hexagonal Zr$_{6}$NiGa$_{2}$ (P$\bar{6}$2m) | WC | volume of the unit cell (Z = 1): 174.2 Å³
tetragonal Ag$_{2}$Rh$_{5}$ (I4/mmm) | DFT-r2SCAN | volume of the unit cell: 205.5 Å³ | number of formula units Z: 2